Calculated properties

* Ba2AgGa (R3m, #160): r²SCAN+rVV10 incompressibility K 11.4 GPa
* ScGe on CdTe(001): r²SCAN with HSE06 band edges (remark: this method failed its lab check) n-SBH -0.01 eV, p-SBH 1.25 eV
* AlSiTe3 (P-31m, #162), n-type conduction: HSE06 with spin–orbit coupling peak τ-scaled power factor σS²/τ at 300 K under the constraint abs(S) ≥ 100 μV K⁻¹ 11 ×10¹⁰ W/(m K² s)
* L12 TaIr3 (Pm-3m, #221): r2SCAN meta-GGA crystallographic density Dx 21.24 g/cm³, E_hull (compound itself excluded from the hull) -160 meV atom⁻¹, cohesive energy 8.08 eV per atom, DOS at the Fermi level 0.28 per eV per atom [observed: density 20.6 g/cm³ (approximate)]
* Fe5Ga3 (2 2 1) (Cmmm, #65), top layer Fe5Ga3, then Fe5Ga3: r2SCAN meta-GGA mean in-plane tensile surface stress 3.1 N/m
* YInO3 (P63/mmc, #194): r2SCAN meta-GGA (remark: has imaginary modes) high-frequency dielectric constant 4.01, real part of the refractive index 2.00, optical anisotropy Δn 0.011, reflectivity below the band gap 0.111, electronic part of the polarisability (αel) 8.45 Å³ per formula unit, max. polar LO freq. 629 cm-1
* TaNb2Sn (P4/mmm): r2SCAN meta-GGA crystallographic density Dx 10.73 g/cm³, E_hull (compound itself excluded from the hull) 58 meV atom⁻¹, cohesive energy 6.15 eV per atom, DOS at the Fermi level 0.69 per eV per atom
* GdZnPO (R-3m, #166), at a temperature of 300 K: r2SCAN meta-GGA median phonon mean free path for heat conduction 69 nm, median group velocity of heat-carrying phonons 2.6 km s⁻¹, τ_median of heat-conducting phonons 28 ps
* InN (F-43m), +1.6% biaxial strain in the (001) plane: vdW-DF2 lowest zone-centre optic mode frequency (negative when imaginary) 392.6 cm-1
* Nb10FeCo (I4/mmm, #139): r2SCAN meta-GGA DOS within ~0.4 eV of EF 1.015 states/eV per atom, spin polarisation in the vicinity of the Fermi level 10.87 %, largest atomic spin magnetic moment 2.074 μ_B
* orthorhombic Ca2Sn: r²SCAN with spin–orbit coupling (remark: The undoped crystal's own electrons and holes change the coefficient by 10 μV/K or more up to 10¹⁹ per cm³ at 600 K and up to 10²⁰ at 900 K, and the second set's often at heavier doping and lower temperature too. Those values, of which some even have their sign reversed, hang on the gap, and on giving electrons and holes the same relaxation time. r2SCAN usually makes a gap too narrow. HSE06 gives these bands a gap of 0.37 eV) Sc (undoped, 300 K) -177 μV K⁻¹, Sc (undoped, 600 K) -205 μV K⁻¹, Sc (undoped, 900 K) -174 μV K⁻¹
* Li2HPO3·H2O (P21/c, #14), substitutional Cl impurity at the O site (Cl_O), 4e site (0.26, 0.14, 0.25), in equilibrium with the decomposition products of the host: r²SCAN+rVV10 with HSE06 band edges formation energy (charge +1, Fermi level at VBM) -2.94 eV, formation energy (charge -1, Fermi level at VBM) 4.55 eV